Computed values

## silicon ditelluride (01-11)/Ti9Se2(010) interface
r2SCAN+rVV10 results
ideal work of separation: 1.49 J/m²
shortest interatomic distance across the interface: 2.65 Å
contact potential difference (CPD): 0.06 eV

## zinc telluride (110)/arsenic triselenide (010) interface
r2SCAN+rVV10 results
ideal work of separation: 0.275 J/m²
shortest interatomic distance across the interface: 2.78 Å
interface dipole potential: 0.381 eV